Computed values

With r2SCAN, we obtain for intermetallic Ti<sub>2</sub>Mn<sub>3</sub>Al [P6<sub>3</sub>/mmc, hexagonal] a nearest-neighbour Mn–Mn distance of 2.41 angstrom, a minimum Mn–Al interatomic distance of 2.52 angstrom and a minimum Ti–Mn interatomic distance of 2.90 angstrom.
Calculations on intermetallic Ti<sub>4</sub>Mo [I4/m, tetragonal] with r2SCAN yield a minimum Ti–Mo interatomic distance of 2.67 angstrom.
Calculations on intermetallic NbRh<sub>4</sub>Ga<sub>5</sub> [P4/mmm, tetragonal] with r2SCAN yield a minimum Rh–Ga interatomic distance of 2.59 angstrom and a minimum Nb–Ga interatomic distance of 2.82 angstrom.
Calculations on Al<sub>12</sub>Si (aluminum silicide) [Im-3, cubic] with r2SCAN yield a minimum Al–Si interatomic distance of 2.72 angstrom.
Calculations on lanthanum monogermanide [Cmcm, orthorhombic] with r2SCAN yield a nearest-neighbour Ge–Ge distance of 2.68 angstrom and a minimum La–Ge interatomic distance of 3.17 angstrom.
With r2SCAN, we obtain for LaRh(BO<sub>3</sub>)<sub>2</sub> [R-3, rhombohedral] a minimum B–O interatomic distance of 1.38 angstrom, a minimum Rh–O interatomic distance of 2.04 angstrom and a minimum La–O interatomic distance of 2.45 angstrom.
Calculations on CaCuMgF<sub>6</sub> (calcium copper magnesium fluoride) [C2/c, monoclinic] with r²SCAN+U yield a minimum Cu–F interatomic distance of 1.91 angstrom, a minimum Mg–F interatomic distance of 1.96 angstrom and a minimum Ca–F interatomic distance of 2.26 angstrom.
Calculations on intermetallic Ca<sub>2</sub>La<sub>3</sub>Sn<sub>4</sub> [P2<sub>1</sub>/c, monoclinic] with r2SCAN yield a nearest-neighbour Sn–Sn distance of 3.01 angstrom, a minimum La–Sn interatomic distance of 3.20 angstrom and a minimum Ca–Sn interatomic distance of 3.38 angstrom.
With r²SCAN+U, we obtain for CsTlNpF<sub>6</sub> (cesium thallium neptunium fluoride) [P312, trigonal] a minimum Np–F interatomic distance of 2.18 angstrom, a minimum Tl–F interatomic distance of 2.78 angstrom and a minimum Cs–F interatomic distance of 3.03 angstrom.
With r2SCAN, we obtain for Ba<sub>2</sub>Si<sub>2</sub>O<sub>5</sub>(OH)<sub>2</sub>·H<sub>2</sub>O [Fdd2, orthorhombic] a minimum H–O interatomic distance of 0.99 angstrom, a minimum Si–O interatomic distance of 1.60 angstrom and a minimum Ba–O interatomic distance of 2.62 angstrom.
With r2SCAN, we obtain for Na<sub>2</sub>CeCrSe<sub>4</sub> (sodium cerium chromium selenide) [P2/m, monoclinic] a minimum Cr–Se interatomic distance of 2.68 angstrom, a minimum Ce–Se interatomic distance of 2.90 angstrom and a minimum Na–Se interatomic distance of 2.92 angstrom.
Calculations on Cs<sub>3</sub>NaAg<sub>2</sub>F<sub>9</sub> (cesium sodium silver fluoride) [P-3m1, trigonal] with r2SCAN yield a minimum Ag–F interatomic distance of 2.12 angstrom, a minimum Na–F interatomic distance of 2.32 angstrom and a minimum Cs–F interatomic distance of 3.07 angstrom.
With r2SCAN, we obtain for intermetallic RhCuAg [P4/nmm, tetragonal] a minimum Rh–Cu interatomic distance of 2.62 angstrom and a minimum Cu–Ag interatomic distance of 2.71 angstrom.
Calculations on BaAl<sub>4</sub>Se<sub>7</sub> (barium aluminum selenide) [Pc, monoclinic] with r²SCAN+rVV10 yield a minimum Al–Se interatomic distance of 2.34 angstrom and a minimum Ba–Se interatomic distance of 3.42 angstrom.
With r²SCAN+rVV10, we obtain for C<sub>30</sub>H<sub>14</sub>CuF<sub>8</sub>O<sub>4</sub> [P-1, triclinic] a minimum H–C interatomic distance of 1.08 angstrom, a minimum C–O interatomic distance of 1.27 angstrom, a minimum C–F interatomic distance of 1.34 angstrom, a nearest-neighbour C–C distance of 1.38 angstrom and a minimum Cu–O interatomic distance of 1.90 angstrom.
With r2SCAN, we obtain for intermetallic Sc<sub>6</sub>Co<sub>2</sub>Al [Immm, orthorhombic] a nearest-neighbour Co–Co distance of 2.20 angstrom, a minimum Sc–Co interatomic distance of 2.49 angstrom and a minimum Sc–Al interatomic distance of 2.84 angstrom.